compound  space group  functional  states at the Fermi level [per eV per atom]
LaAg2In  P63/mmc  r2SCAN  0.71
FeCoP  P-62m  r2SCAN  0.15